First-principles data

formula, space group, functional, result
Sn2Rh5La, "Immm, #71", r²SCAN, E above hull 137 meV/atom; cohesive energy 5.14 eV per atom; Fermi-level density of states 0.67 per eV per atom; bare linear specific-heat coefficient γb 12.72 mJ/(mol K²); crystallographic density Dx 9.84 g/cc; DFT+SOC formation energy -0.432 eV per atom
ZrSbSe4, C2/m, r2SCAN+rVV10, E above hull 69 meV/atom; cohesive energy 4.12 eV per atom; Fermi-level density of states 0.35 per eV per atom; bare linear specific-heat coefficient γb 4.98 mJ/(mol K²); crystallographic density Dx 5.47 g/cc; DFT+SOC formation energy -0.855 eV per atom
NiFeCaSi2, "I-4m2, #119", r²SCAN, E above hull 29 meV/atom; cohesive energy 4.64 eV per atom; Fermi-level density of states 0.70 per eV per atom; bare linear specific-heat coefficient γb 8.30 mJ/(mol K²); crystallographic density Dx 4.53 g/cc
Co6MnAs4, "P-6m2, #187", r²SCAN, E above hull 78 meV/atom; cohesive energy 4.04 eV per atom; Fermi-level density of states 0.42 per eV per atom; bare linear specific-heat coefficient γb 10.9 mJ/(mol K²); crystallographic density Dx 8.46 g/cc
In3Se, "Imma, #74", r2SCAN+rVV10, E above hull 72 meV/atom; cohesive energy 2.92 eV per atom; Fermi-level density of states 0.39 per eV per atom; bare linear specific-heat coefficient γb 3.68 mJ/(mol K²); crystallographic density Dx 6.65 g/cc
MnW2Ti, "F-43m, #216", r²SCAN, E above hull 101 meV/atom; cohesive energy 5.96 eV per atom; Fermi-level density of states 0.55 per eV per atom; bare linear specific-heat coefficient γb 5.16 mJ/(mol K²); crystallographic density Dx 13.06 g/cc; DFT+SOC formation energy 0.022 eV per atom
Ir2Rh3Co4, "C2/m, #12", r²SCAN, E above hull 43 meV/atom; cohesive energy 5.48 eV per atom; Fermi-level density of states 0.78 per eV per atom; bare linear specific-heat coefficient γb 16.56 mJ/(mol K²); crystallographic density Dx 13.38 g/cc; DFT+SOC formation energy 0.016 eV per atom
Bi2Pd8Sb, "Immm, #71", r²SCAN, E above hull 37 meV/atom; cohesive energy 3.91 eV per atom; Fermi-level density of states 0.42 per eV per atom; bare linear specific-heat coefficient γb 10.8 mJ/(mol K²); crystallographic density Dx 11.77 g/cc; DFT+SOC formation energy -0.245 eV per atom
Zn2FeHf8, "C2/m, #12", r²SCAN, E above hull 79 meV/atom; cohesive energy 5.38 eV per atom; Fermi-level density of states 0.59 per eV per atom; bare linear specific-heat coefficient γb 15.4 mJ/(mol K²); crystallographic density Dx 12.45 g/cc; DFT+SOC formation energy -0.069 eV per atom
RhY4, "Pm, #6", r²SCAN, E above hull 27 meV/atom; cohesive energy 4.77 eV per atom; Fermi-level density of states 0.95 per eV per atom; bare linear specific-heat coefficient γb 11.20 mJ/(mol K²); crystallographic density Dx 5.25 g/cc
Zn9PtPd2, "P-1, #2", r²SCAN, E above hull 65 meV/atom; cohesive energy 2.59 eV per atom; Fermi-level density of states 0.21 per eV per atom; bare linear specific-heat coefficient γb 5.9 mJ/(mol K²); crystallographic density Dx 9.72 g/cc; DFT+SOC formation energy -0.326 eV per atom
CuPdCa2N, "P4/mmm, #123", r²SCAN, E above hull 94 meV/atom; cohesive energy 4.00 eV per atom; Fermi-level density of states 0.08 per eV per atom; bare linear specific-heat coefficient γb 0.90 mJ/(mol K²); crystallographic density Dx 4.92 g/cc